DFT results

## Ti₄CuGa₃ in P4/mmm
r2SCAN meta-GGA results
net magnetisation per formula unit: 0.00 Bohr magnetons

## Sr₃GaO₂ in I4mm
r2SCAN meta-GGA results
net magnetic moment: 0.00 μB per formula unit

## Fe₂CdSi in P4/mmm
DFT (PBEsol) results
remark: another spin order may be lower
net magnetisation per formula unit: 2.14 Bohr magnetons

## Cs₂Ag in P2₁/m
r2SCAN meta-GGA results
total magnetic moment: 0.00 μB per formula unit